Computed values

Q: What does DFT (r2SCAN) give for La5O5(O2)3 (Cm)?
A: The shear elastic modulus is 36 GPa and the Young's modulus of elasticity is 97 GPa.

Task: estimate the DFT (r2SCAN) result for HfGe (Pnma).
Answer: shear elastic modulus 72.5 GPa, Young's modulus of elasticity 185 GPa, ν 0.28, ρ 11.5 g/cm^3, bulk modulus of elasticity 137 GPa and Ranganathan–Ostoja-Starzewski anisotropy index 0.90

Q: What does DFT (r2SCAN) give for TaMoB2 (Amm2)?
A: The shear elastic modulus is 210 GPa and the Young's modulus of elasticity is 514 GPa.

Q: What does DFT (r2SCAN) give for BaSr4O5 (R-3m)?
A: The shear elastic modulus is 54 GPa and the Young's modulus of elasticity is 134 GPa.

Q: What does DFT (r2SCAN) give for β-SrNH?
A: The shear elastic modulus is 34.0 GPa, the Young's modulus of elasticity is 84.6 GPa, the ν is 0.25, the ρ is 4.10 g/cm^3, the bulk modulus of elasticity is 52.3 GPa and the Ranganathan–Ostoja-Starzewski anisotropy index is 0.76.

Task: estimate the r²SCAN+rVV10 result for CdSnP2 chalcopyrite.
Answer: shear elastic modulus 31 GPa and Young's modulus of elasticity 81 GPa

Task: estimate the DFT (r2SCAN) result for Nb6Mn6ZnGaSi4 (P-62m).
Answer: shear elastic modulus 96 GPa and Young's modulus of elasticity 238 GPa

Q: What does DFT (r2SCAN) give for Pt14CuGe (P2)?
A: The shear elastic modulus is 44 GPa and the Young's modulus of elasticity is 125 GPa.

Q: What does DFT (r2SCAN) give for NbMn4Fe (F-43m)?
A: The shear elastic modulus is 90.8 GPa, the Young's modulus of elasticity is 221 GPa, the ν is 0.22, the ρ is 7.69 g/cm^3, the bulk modulus of elasticity is 131 GPa and the Ranganathan–Ostoja-Starzewski anisotropy index is 0.00.

Q: What does DFT (r2SCAN) give for Pt2CuAg (R-3m)?
A: The shear elastic modulus is 67.3 GPa, the Young's modulus of elasticity is 181 GPa, the ν is 0.35, the ρ is 15.7 g/cm^3, the bulk modulus of elasticity is 196 GPa and the Ranganathan–Ostoja-Starzewski anisotropy index is 1.2.

Task: estimate the r²SCAN+U result for VWO4 (Pc).
Answer: shear elastic modulus 58 GPa and Young's modulus of elasticity 156 GPa

Task: estimate the r²SCAN+rVV10 result for Ba2GeSe2S2 (P21/m).
Answer: shear elastic modulus 13.8 GPa, Young's modulus of elasticity 36.2 GPa, ν 0.31, ρ 4.69 g/cm^3, bulk modulus of elasticity 29.4 GPa and Ranganathan–Ostoja-Starzewski anisotropy index 3.8

Q: What does r²SCAN+rVV10 give for In4SbAsP2 (I-42m)?
A: The shear elastic modulus is 29 GPa and the Young's modulus of elasticity is 75 GPa.

Q: What does DFT (r2SCAN) give for Y2Cu6Ga (P-3m1)?
A: The shear elastic modulus is 29.2 GPa, the Young's modulus of elasticity is 80.1 GPa, the ν is 0.37, the ρ is 7.35 g/cm^3, the bulk modulus of elasticity is 105 GPa and the Ranganathan–Ostoja-Starzewski anisotropy index is 2.4.

Task: estimate the DFT (r2SCAN) result for YMnAl4 (Pmma).
Answer: shear elastic modulus 65.7 GPa, Young's modulus of elasticity 158 GPa, ν 0.20, ρ 3.95 g/cm^3, bulk modulus of elasticity 89.1 GPa and Ranganathan–Ostoja-Starzewski anisotropy index 0.20

Q: What does DFT (r2SCAN) give for YCuGa (P-6m2)?
A: The shear elastic modulus is 52.2 GPa, the Young's modulus of elasticity is 131 GPa, the ν is 0.25, the ρ is 6.42 g/cm^3, the bulk modulus of elasticity is 84.9 GPa and the Ranganathan–Ostoja-Starzewski anisotropy index is 0.28.